Computed values

| compound | symmetry | system | theory | remark | result |
|---|---|---|---|---|---|
| Sc2RuAl3 | P63/mmc | dilute Cu impurity | r²SCAN | it replaces Ru | ΔH_sol at saturation -0.08 eV; solute misfit volume -0.9 Å³ per solute atom |
| TiTaC2 | P4/mmm | dilute Pd solute | r²SCAN | it replaces C | ΔH_sol at saturation 3.13 eV; solute misfit volume 12.5 Å³ per solute atom |
| BaMg2Ge2 | I4/mmm | dilute Ga solute | r²SCAN | it replaces Ge | ΔH_sol at saturation 0.11 eV; solute misfit volume 2.0 Å³ per solute atom |
| SrNiGe3 | I4mm | dilute Sb solute | r²SCAN | it replaces Ge | ΔH_sol at saturation 0.73 eV; solute misfit volume 10.5 Å³ per solute atom |
| La3Ni3Zn | Cmcm | dilute Cu solute | r²SCAN | it replaces Ni | ΔH_sol at saturation 0.07 eV; solute misfit volume 3.9 Å³ per solute atom |
| α-tin monoxide | - | dilute Co impurity | r2SCAN+rVV10 | it replaces Sn | ΔH_sol at saturation 1.34 eV; solute misfit volume -2.8 Å³ per solute atom; impurity magnetic moment 2.5 μB |
| CsCl-type FeCo | - | dilute Ge impurity | r²SCAN | it replaces Fe | ΔH_sol at saturation 0.08 eV; solute misfit volume 1.2 Å³ per solute atom |
| Ti3Se4 | C2/m | dilute Al impurity | r²SCAN | it replaces Ti | ΔH_sol at saturation 0.39 eV; solute misfit volume -0.8 Å³ per solute atom |
| silver subfluoride (Ag2F) | P-3m1 | dilute La solute on Ag's site | r²SCAN | - | ΔH_sol at saturation 6.14 eV; solute misfit volume 27.1 Å³ per solute atom |
| Ni3Sn4 | C2/m | dilute W impurity | r²SCAN | it replaces Ni | ΔH_sol at saturation 1.96 eV; solute misfit volume 12.4 Å³ per solute atom |
| Ti6O | P-31c | dilute Al impurity | r²SCAN | it replaces Ti | ΔH_sol at saturation 0.98 eV; solute misfit volume -1.3 Å³ per solute atom |
| CaF2-type cobalt disilicide | - | dilute Sn impurity | r²SCAN | it replaces Si | ΔH_sol at saturation 1.59 eV; solute misfit volume 10.3 Å³ per solute atom |